First-principles data

r2SCAN+rVV10 with HSE06 band edges predicts that S replacing P in orthorhombic SiP in Cmc2_1 (site 4a at 0 0.0 0.64, in the growth that favours it most) has a formation energy in the +1 charge state with the Fermi level at the valence band maximum of 0.04 eV, a formation energy in the 0 charge state with the Fermi level at the valence band maximum of 1.71 eV and a formation energy in the -1 charge state with the Fermi level at the valence band maximum of 3.08 eV.
HSE06 predicts that tetragonal In3Au12Fe in P4/mmm has an electronic DOS in a window of about ±0.4 eV centered on the Fermi energy of 0.308 states/eV per atom, a spin polarization near the Fermi level of -14.06 % and a largest atomic spin magnetic moment of 3.346 Bohr magnetons.
r2SCAN gives LiCaSn in P-6m2 an a-axis plasma energy of 2.6 eV and a c-axis plasma frequency of 2.4 eV.
r2SCAN predicts that orthorhombic Hf7B6C3 in Cmmm has a heat of formation of -0.99 eV per atom.
MACE-MPA-0+D3(BJ) (machine-learned potential) gives rhombohedral InYSe3 in R3m a cell volume per atom of 28.6 A^3/atom.
r2SCAN predicts that orthorhombic Al5PtRhLa in Imm2 has a resistivity–mean free path product along the worst axis of 22.8 ×10⁻¹⁶ Ω m².
r2SCAN predicts that La2IrPdP2O2 in P-4m2 has an absorption cross section per unit volume of a small sphere in water from 400 to 700 nm of 11 μm²/μm³ and an absorption cross section per unit volume of a small sphere in water from 700 to 1350 nm of 17 μm²/μm³.
r2SCAN predicts that rhombohedral Al3IrLa2 in R-3m has a 450 nm reflectance of 53 %, a 550 nm reflectance of 58 %, a 633 nm reflectance of 61 % and a 650 nm reflectance of 61 %.